DFT results

Calculations on Zr₅Rh₂In₄ (Pbam) with DFT-r2SCAN yield a stiffness coefficient c11 of 198 GPa, a stiffness coefficient c12 of 74.1 GPa, a stiffness coefficient c13 of 87.4 GPa, a stiffness coefficient c22 of 205 GPa, a stiffness coefficient c23 of 86.9 GPa and a stiffness coefficient c33 of 170 GPa.
Calculations on CrSO4·5H2O (P-1) with r2SCAN+U+rVV10 yield a stiffness coefficient c45 of -2.0 GPa, a stiffness coefficient c46 of -3.2 GPa and a stiffness coefficient c56 of 1.8 GPa.
Calculations on Y₂AgBi₄ (P4̄m2) with r2SCAN+rVV10 yield a stiffness coefficient c11 of 101 GPa, a stiffness coefficient c12 of 59.9 GPa, a stiffness coefficient c13 of 45.0 GPa, a stiffness coefficient c33 of 79.2 GPa, a stiffness coefficient c44 of 23.4 GPa and a stiffness coefficient c66 of 42.3 GPa.
With r2SCAN+rVV10, we obtain for C₂₂H₂₀CuN₄O₆ (P1̄) a stiffness coefficient c11 of 16.7 GPa, a stiffness coefficient c12 of 21.6 GPa, a stiffness coefficient c13 of 9.1 GPa, a stiffness coefficient c22 of 66.3 GPa, a stiffness coefficient c23 of 2.5 GPa and a stiffness coefficient c33 of 34.7 GPa.
With r2SCAN+U, we obtain for Mn₂FeNbO₆ (R3) a stiffness coefficient c15 of 0.8 GPa.
With DFT-r2SCAN, we obtain for LaBi₃Ti₃O₁₂ (Pc) a stiffness coefficient c44 of 61.0 GPa, a stiffness coefficient c55 of 57.4 GPa, a stiffness coefficient c66 of 66.0 GPa, a stiffness coefficient c15 of -7.5 GPa, a stiffness coefficient c25 of 6.6 GPa and a stiffness coefficient c35 of -4.6 GPa.
Calculations on Li2MnSnS4 (Pna21) with r2SCAN and HSE06 yield a stiffness coefficient c44 of 15.6 GPa, a stiffness coefficient c55 of 14.1 GPa and a stiffness coefficient c66 of 17.0 GPa.
With r2SCAN and HSE06, we obtain for Ag(O2)F (C2221) a stiffness coefficient c44 of 4.3 GPa, a stiffness coefficient c55 of 15.0 GPa and a stiffness coefficient c66 of 1.4 GPa.
Calculations on Ba₂ZnMoN₄ (Pmmn) with DFT-r2SCAN (remark: elastically unstable) yield a stiffness coefficient c44 of -29.8 GPa, a stiffness coefficient c55 of 47.5 GPa and a stiffness coefficient c66 of 47.5 GPa.
Calculations on C₁₀H₁₂CdN₁₀O₄S₂ (P2₁/c) with r2SCAN+rVV10 yield a stiffness coefficient c44 of 19.1 GPa, a stiffness coefficient c55 of 10.1 GPa, a stiffness coefficient c66 of 10.7 GPa, a stiffness coefficient c15 of -1.9 GPa, a stiffness coefficient c25 of 9.5 GPa and a stiffness coefficient c35 of 4.9 GPa.
With DFT-r2SCAN, we obtain for ordered Ta₀.₅Nb₂.₅C₂ (C2/m) a stiffness coefficient c11 of 471 GPa, a stiffness coefficient c12 of 126 GPa, a stiffness coefficient c13 of 155 GPa, a stiffness coefficient c22 of 491 GPa, a stiffness coefficient c23 of 157 GPa and a stiffness coefficient c33 of 420 GPa.
Calculations on SrAl₄O₇ (C2/c) with DFT-r2SCAN yield a stiffness coefficient c11 of 184 GPa, a stiffness coefficient c12 of 71.9 GPa, a stiffness coefficient c13 of 73.4 GPa, a stiffness coefficient c22 of 203 GPa, a stiffness coefficient c23 of 64.4 GPa and a stiffness coefficient c33 of 218 GPa.
Calculations on ScAgGaSn (Pmmm) with DFT-r2SCAN yield a stiffness coefficient c44 of 50.6 GPa, a stiffness coefficient c55 of 38.9 GPa and a stiffness coefficient c66 of 41.7 GPa.
With DFT-r2SCAN, we obtain for BiHP4O12 (P-1) a stiffness coefficient c11 of 104 GPa, a stiffness coefficient c12 of 3.6 GPa, a stiffness coefficient c13 of 29.4 GPa, a stiffness coefficient c22 of 75.3 GPa, a stiffness coefficient c23 of 16.6 GPa and a stiffness coefficient c33 of 94.8 GPa.
Calculations on BeCdSi₂P₄ (I4̄) with DFT-r2SCAN yield a stiffness coefficient c16 of 1.1 GPa.
Calculations on Y5Pt4 (Pnma) with DFT-r2SCAN yield a stiffness coefficient c11 of 104 GPa, a stiffness coefficient c12 of 81.9 GPa, a stiffness coefficient c13 of 82.1 GPa, a stiffness coefficient c22 of 114 GPa, a stiffness coefficient c23 of 91.2 GPa and a stiffness coefficient c33 of 119 GPa.